Simulation summary

Formula & Symmetry & Method & Result \\
\hline
K$_{3}$LaAc$_{2}$S$_{6}$ & C2/m & r2SCAN+rVV10 & mean Bader charge (K) 0.81 e; mean Bader charge (La) 1.93 e; mean Bader charge (Ac) 2.06 e; mean Bader charge (S) -1.41 e \\
Fe7Zn & I4/mmm & r²SCAN & mean Bader charge (Fe) 0.01 e; mean Bader charge (Zn) -0.10 e \\
ZnIn$_{2}$S$_{4}$ & P2/m & r2SCAN+rVV10 & mean Bader charge (Zn) 0.96 e; mean Bader charge (In) 1.41 e; mean Bader charge (S) -0.94 e \\
C10H10Br2CdN2S2 & Fdd2 & r2SCAN+rVV10 & mean Bader charge (N) -1.34 e; mean Bader charge (H) 0.19 e; mean Bader charge (Cd) 0.96 e; mean Bader charge (C) 0.15 e; mean Bader charge (S) -0.18 e; mean Bader charge (Br) -0.64 e \\
PdZnIn & Cmcm & r²SCAN & mean Bader charge (Pd) -0.77 e; mean Bader charge (Zn) 0.28 e; mean Bader charge (In) 0.49 e \\
NaBeF$_{3}$ & C2/c & r²SCAN & mean Bader charge (Na) 0.91 e; mean Bader charge (Be) 1.78 e; mean Bader charge (F) -0.90 e \\
YPdZnGa2 & I-4m2 & r²SCAN & mean Bader charge (Y) 1.72 e; mean Bader charge (Pd) -0.93 e; mean Bader charge (Zn) -0.06 e; mean Bader charge (Ga) -0.37 e \\
YNiF$_{5}$ & C2/c & r2SCAN+U & mean Bader charge (Y) 2.42 e; mean Bader charge (Ni) 1.52 e; mean Bader charge (F) -0.79 e \\